Task: estimate the rev-vdW-DF2 result for AsP5 (Cm).
Answer: volume of the unit cell (12 atoms) 240.3 Å³

Q: What does MACE-MPA-0 (machine-learned potential) give for rhombohedral ordered CdGe0.5Si0.5O3 (R3)?
A: The volume of the unit cell (hexagonal axes, 30 atoms) is 338.1 Å³.

Task: estimate the PET-OMAD-S (machine-learned potential) result for monoclinic Ti4NbN5 (C2/m).
Answer: volume of the unit cell (Z = 2) 190.7 Å³

Task: estimate the DFT-r2SCAN result for ErCuS2 (Pnma).
Answer: volume of the unit cell 322.6 Å³ and number of atoms in the cell 16

Task: estimate the SevenNet-l3i5 (machine-learned potential) result for tetragonal ordered SrTi0.5Zr0.5O3 (P4/mmm).
Answer: volume of the unit cell 136.0 Å³, number of atoms in the cell 10 and volume per atom 13.60 Å³

Q: What does MACE-MPA-0 (machine-learned potential) give for TlInClBr (P4mm)?
A: The volume of the unit cell is 130.8 Å³, the number of formula units Z is 1 and the volume per atom is 32.69 Å³.

Q: What does DFT-r2SCAN give for tetragonal HfZrMnCo (P4mm)?
A: The volume of the unit cell is 68.64 Å³, the number of formula units Z is 1 and the volume per atom is 17.16 Å³.

Q: What does BEEF-vdW give for monoclinic GaTaO4 (gallium tantalate) (C2/m)?
A: The volume of the unit cell (Z = 4) is 310.7 Å³.

Task: estimate the r2SCAN+D4 result for hexagonal ScBr2 (P63/mmc).
Answer: volume of the unit cell (6 atoms) 158.3 Å³

Q: What does DFT-HSE06 give for trigonal SnZr3CGe3 (P3m1)?
A: The volume of the unit cell is 165.8 Å³, the number of formula units Z is 1 and the volume per atom is 20.72 Å³.

Q: What does DFT (LDA) give for delta-yttrium dihydride?
A: The volume of the unit cell is 133.8 Å³ and the number of atoms in the cell is 12.

Task: estimate the r2SCAN+rVV10 result for monoclinic MnAuTe4 (C2/m).
Answer: volume of the unit cell 320.5 Å³, number of atoms in the cell 12 and volume per atom 26.71 Å³